lithium scandium iodide (LiSc₂I₆) (P1̄, No. 2) by r2SCAN+rVV10 => in-plane effective electron mass m*_e,∥ 1.5 m0, m_e* (DOS) 2.4 m0, effective density of states at the conduction band edge at room temperature 9.1e+19 cm^-3, energy of the next same-spin conduction band above the lowest conduction band 0.04 eV, effective mass of holes 13 m0, in-plane hole effective mass m*_h,∥ 9.6 m0
SnSeS (Pmn2₁, No. 31) by r2SCAN+rVV10 => in-plane effective electron mass m*_e,∥ 0.35 m0, m_e* (DOS) 0.65 m0, effective density of states at the conduction band edge at room temperature 1.3e+19 cm^-3, energy difference between the first and second conduction bands 0.00 eV, effective mass of holes 0.56 m0, in-plane hole effective mass m*_h,∥ 0.42 m0